Simulation summary

Cu₂ZnSnSeS₃ [Cm] was studied in DFT-r2SCAN, where its total magnetic moment per formula unit equals 0.00 μB.

Within r2SCAN+U+rVV10, Hg₃CrO₂F₆ [R3̄m] is found to have a magnetic moment of 2.00 μB per formula unit.

Within r2SCAN+rVV10, gold gallium telluride (AuGaTe₂) [P4̄m2] is found to have a net magnetic moment of 0.00 μB/formula unit.

cesium potassium gadolinium iodide (Cs₂KGdI₆) [P2₁/c] was studied in DFT-PBE, where its magnetic moment equals 7.0 μB per formula unit.

Mn₆Fe₆Pt₂CoNi [I4mm] was studied in DFT-r2SCAN (remark: another spin order may be lower), where its total magnetic moment equals 42.98 μB/formula unit.

PdCu₅Al₂ intermetallic [P4̄m2] was studied in DFT-r2SCAN, where its total magnetic moment equals 0.00 μB/formula unit.

Pd₃Ga intermetallic [I4/mcm] was studied in DFT-r2SCAN, where its net moment equals 0.00 μB/formula unit.

Within DFT-PBEsol, V₂Pd intermetallic [Fmmm] is found to have a magnetic moment of 0.00 μB per formula unit.

Within DFT-r2SCAN, calcium mercury antimonide (Ca₃Hg₃Sb₄) [I4̄3d] is found to have a net moment per formula unit of 0.00 μB.

Within DFT-r2SCAN, GaSiBO5 [Pnma] is found to have a net magnetic moment of 0.00 μB/formula unit.

tin sulfide (Sn₃S₄) [C2/m] was studied in r2SCAN+rVV10, where its total magnetization equals 0.00 μB per formula unit.

Y₂Co intermetallic [C2/m] was studied in DFT-r2SCAN, where its magnetic moment per formula unit equals 0.00 μB.

pseudowollastonite-type SrSiO₃ was studied in DFT-HSE06, where its magnetic moment per formula unit equals 0.00 μB.

9R-BaMnO₃ was studied in DFT-r2SCAN, where its total spin moment equals 0.00 μB per formula unit.

molybdenum tin sulfide (MoSn₃S₈) [R3̄m] was studied in DFT-PBEsol (remark: doubtful: differences from other cells or methods may come from unequal k-meshes, smearings or other settings; another spin order may be lower), where its magnetic moment per formula unit equals 1.35 μB.

Sc₂GeTe₄ [C2/m] was studied in DFT-r2SCAN, where its magnetic moment per formula unit equals 0.00 μB.

RbNa2BaH5 [C2] was studied in DFT-r2SCAN, where its total magnetization equals 0.00 μB per formula unit.

Within DFT-HSE06, PbCu16Cd7Si8S32 [Cm] is found to have a net magnetic moment of 0.00 μB/formula unit.

Within r2SCANh, PdCrO2 [R-3m] (remark: in its own antiferromagnetic order) is found to have a magnetic moment of 0.00 μB per formula unit.

barium calcium mercury bromide (Ba₇Ca₁₆HgBr₄₈) [P31m] was studied in r2SCAN0, where its magnetic moment equals 0.00 μB/formula unit.

Within rev-vdW-DF2, scandium osmium carbide (ScOs₂C) [Immm] is found to have a total magnetic moment per formula unit of 0.00 μB.

Within DFT-r2SCAN, zirconium rhenium nitride (Zr₂Re₇N₁₄) [C222₁] is found to have a net moment per formula unit of 0.00 μB.

FePd₄Ag intermetallic [Pmmm] was studied in DFT-r2SCAN, where its magnetic moment per formula unit equals 4.20 μB.

Within r2SCAN+rVV10, Li2AgAs [Cmcm] is found to have a magnetic moment per formula unit of 0.00 μB.

cobalt zinc oxide (CoZnO₂) [P3m1] was studied in DFT-r2SCAN (remark: not the ground state), where its net magnetic moment equals 3.00 μB per formula unit.

Within r2SCAN+rVV10, PdAg2 [C2/m] is found to have a net moment of 0.00 μB/formula unit.

Within DFT-r2SCAN, Pm₁₅SbSe₈O₄₈ [P1] (remark: 4f moments left out) is found to have a total magnetic moment per formula unit of 0.00 μB.

VRh intermetallic [P4/mmm] was studied in DFT-r2SCAN, where its total magnetic moment per formula unit equals 0.00 μB.

Within DFT-r2SCAN, B19 TiPt [Pmma] is found to have a net moment of 0.00 μB/formula unit.

Mo₂BH [Cmcm] was studied in DFT-r2SCAN, where its total spin moment equals 0.00 μB/formula unit.

Within r2SCAN+D4, IrTeBr [P3m1] is found to have a net moment of 0.00 μB/formula unit.

strontium osmium oxide (Sr₃Os₂O₉) [R3̄m] was studied in DFT-r2SCAN, where its total magnetic moment per formula unit equals 0.00 Bohr magnetons.